When Ir3Se2Te4 in C2/m is calculated with r²SCAN, the unscreened plasma energy of free electrons is 1.80 eV, the least unscreened plasma energy over polarisations is 1.03 eV, the lowest plasmon is 20.45 eV, the interband onset is 0.54 eV, the sunlight absorbed by an opaque piece is 53 % and the daylight through a 10 nm film is 25 %.

We ran r²SCAN on a (001) slab of Cd2Cu4MnTi6 in I4/mmm and found that its surface energy is 1.32 J/m².

When CoPY2 in Amm2 is calculated with r²SCAN, the plasma frequency is 2.61 eV, the rms Fermi velocity is 3.29 ×10⁵ m/s, the resistivity times mean free path is 24.4 ×10⁻¹⁶ Ω m², the lowest plasma frequency is 2.16 eV, the highest plasma frequency is 3.09 eV and the resistivity times mean free path along best axis is 17.9 ×10⁻¹⁶ Ω m².

We ran HSE06 + SOC on holes in AgCd2InS4 in I-42m and found that its Seebeck coefficient at 300 K (doping 1e+18 per cm³) is 526 μV/K, its Seebeck coefficient at 300 K (doping 1e+19 per cm³) is 335 μV/K, its Seebeck coefficient at 300 K (doping 1e+20 per cm³) is 179 μV/K and its Seebeck coefficient at 300 K (doping 1e+21 per cm³) is 72 μV/K.